Calculated properties

Formula, Space group, Case, Functional, Remark, Result
RhB, "P6₃/mmc, No. 194", positive charge carriers (holes), r2SCAN + SOC, "The undoped crystal's own electrons and holes change the coefficient by 10 μV/K or more up to 10²¹ per cm³ at 300 K, up to 10²¹ at 600 K and up to 10²¹ at 900 K, and the second set's often at heavier doping and lower temperature too. Those values hang on the overlap, and on giving electrons and holes the same relaxation time. r2SCAN can close a real gap. HSE06 gives these bands no gap", 900 K Seebeck coefficient when doped to 1e+18 carriers per cubic centimeter 0 μV K⁻¹; 900 K Seebeck coefficient when doped to 1e+19 carriers per cubic centimeter 0 μV K⁻¹; 900 K Seebeck coefficient when doped to 1e+20 carriers per cubic centimeter 0 μV K⁻¹; 900 K Seebeck coefficient when doped to 1e+21 carriers per cubic centimeter 0 μV K⁻¹
SrLa₅F₁₇, "P1, No. 1", positive charge carriers (holes), r2SCAN + SOC, -, 900 K Seebeck coefficient when doped to 1e+18 carriers per cubic centimeter 843 μV K⁻¹; 900 K Seebeck coefficient when doped to 1e+19 carriers per cubic centimeter 645 μV K⁻¹; 900 K Seebeck coefficient when doped to 1e+20 carriers per cubic centimeter 447 μV K⁻¹; 900 K Seebeck coefficient when doped to 1e+21 carriers per cubic centimeter 252 μV K⁻¹
K3SbSe4, R3c, electrons, r2SCAN + SOC, -, 900 K Seebeck coefficient when doped to 1e+18 carriers per cubic centimeter -626 μV K⁻¹; 900 K Seebeck coefficient when doped to 1e+19 carriers per cubic centimeter -428 μV K⁻¹; 900 K Seebeck coefficient when doped to 1e+20 carriers per cubic centimeter -239 μV K⁻¹; 900 K Seebeck coefficient when doped to 1e+21 carriers per cubic centimeter -84 μV K⁻¹
Ba4Bi2O9, P-1, holes, r2SCAN + SOC, "The undoped crystal's own electrons and holes change the coefficient by 10 μV/K or more up to 10¹⁸ per cm³ at 900 K, and the second set's often at heavier doping and lower temperature too. Those values hang on the gap, and on giving electrons and holes the same relaxation time. r2SCAN usually makes a gap too narrow; The holes are so heavy that they may hop rather than move in bands, which the calculation assumes", 900 K Seebeck coefficient when doped to 1e+18 carriers per cubic centimeter 579 μV K⁻¹; 900 K Seebeck coefficient when doped to 1e+19 carriers per cubic centimeter 602 μV K⁻¹; 900 K Seebeck coefficient when doped to 1e+20 carriers per cubic centimeter 407 μV K⁻¹; 900 K Seebeck coefficient when doped to 1e+21 carriers per cubic centimeter 213 μV K⁻¹
ordered Ga₀.₂₅Al₁.₇₅O₃, "R3̄, No. 148", conduction electrons, HSE06 + SOC, -, 900 K Seebeck coefficient when doped to 1e+18 carriers per cubic centimeter -520 μV K⁻¹; 900 K Seebeck coefficient when doped to 1e+19 carriers per cubic centimeter -324 μV K⁻¹; 900 K Seebeck coefficient when doped to 1e+20 carriers per cubic centimeter -145 μV K⁻¹
ordered HgTe₀.₇₅S₀.₂₅, "P4̄m2, No. 115", positive charge carriers (holes), r2SCAN + SOC, "The undoped crystal's own electrons and holes change the coefficient by 10 μV/K or more up to 10¹⁹ per cm³ at 300 K, up to 10²⁰ at 600 K and up to 10²⁰ at 900 K, and the second set's often at heavier doping and lower temperature too. Those values, of which some even have their sign reversed, hang on the gap, and on giving electrons and holes the same relaxation time. r2SCAN usually makes a gap too narrow", 900 K Seebeck coefficient when doped to 1e+18 carriers per cubic centimeter -56 μV K⁻¹; 900 K Seebeck coefficient when doped to 1e+19 carriers per cubic centimeter -29 μV K⁻¹; 900 K Seebeck coefficient when doped to 1e+20 carriers per cubic centimeter 140 μV K⁻¹; 900 K Seebeck coefficient when doped to 1e+21 carriers per cubic centimeter 90 μV K⁻¹
Hg₃SiS₂F₆, "P3̄m1, No. 164", conduction electrons, r2SCAN + SOC, -, 900 K Seebeck coefficient when doped to 1e+18 carriers per cubic centimeter -597 μV K⁻¹; 900 K Seebeck coefficient when doped to 1e+19 carriers per cubic centimeter -399 μV K⁻¹; 900 K Seebeck coefficient when doped to 1e+20 carriers per cubic centimeter -208 μV K⁻¹; 900 K Seebeck coefficient when doped to 1e+21 carriers per cubic centimeter -63 μV K⁻¹
Si₂BP, "I4̄2d, No. 122", conduction electrons, HSE06 + SOC, -, 900 K Seebeck coefficient when doped to 1e+18 carriers per cubic centimeter -527 μV K⁻¹; 900 K Seebeck coefficient when doped to 1e+19 carriers per cubic centimeter -412 μV K⁻¹; 900 K Seebeck coefficient when doped to 1e+20 carriers per cubic centimeter -223 μV K⁻¹; 900 K Seebeck coefficient when doped to 1e+21 carriers per cubic centimeter -78 μV K⁻¹
YInTeO6, P-31c, electrons, r2SCAN + SOC, -, 900 K Seebeck coefficient when doped to 1e+18 carriers per cubic centimeter -527 μV K⁻¹; 900 K Seebeck coefficient when doped to 1e+19 carriers per cubic centimeter -331 μV K⁻¹; 900 K Seebeck coefficient when doped to 1e+20 carriers per cubic centimeter -152 μV K⁻¹
NbS₃-I, -, positive charge carriers (holes), r2SCAN + SOC, "The undoped crystal's own electrons and holes change the coefficient by 10 μV/K or more up to 10¹⁹ per cm³ at 600 K and up to 10²⁰ at 900 K, and the second set's often at heavier doping and lower temperature too. Those values, of which some even have their sign reversed, hang on the gap, and on giving electrons and holes the same relaxation time. r2SCAN usually makes a gap too narrow. HSE06 gives these bands a gap of 1.09 eV", 900 K Seebeck coefficient when doped to 1e+18 carriers per cubic centimeter -240 μV K⁻¹; 900 K Seebeck coefficient when doped to 1e+19 carriers per cubic centimeter -204 μV K⁻¹; 900 K Seebeck coefficient when doped to 1e+20 carriers per cubic centimeter 182 μV K⁻¹; 900 K Seebeck coefficient when doped to 1e+21 carriers per cubic centimeter 178 μV K⁻¹
ZnSn₂F₆, "P2₁/c, No. 14", conduction electrons, HSE06 + SOC, -, 900 K Seebeck coefficient when doped to 1e+18 carriers per cubic centimeter -732 μV K⁻¹; 900 K Seebeck coefficient when doped to 1e+19 carriers per cubic centimeter -533 μV K⁻¹; 900 K Seebeck coefficient when doped to 1e+20 carriers per cubic centimeter -336 μV K⁻¹; 900 K Seebeck coefficient when doped to 1e+21 carriers per cubic centimeter -149 μV K⁻¹
delafossite YCuO₂, "R3̄m, No. 166", conduction electrons, r2SCAN + SOC, -, 900 K Seebeck coefficient when doped to 1e+18 carriers per cubic centimeter -716 μV K⁻¹; 900 K Seebeck coefficient when doped to 1e+19 carriers per cubic centimeter -518 μV K⁻¹; 900 K Seebeck coefficient when doped to 1e+20 carriers per cubic centimeter -323 μV K⁻¹; 900 K Seebeck coefficient when doped to 1e+21 carriers per cubic centimeter -150 μV K⁻¹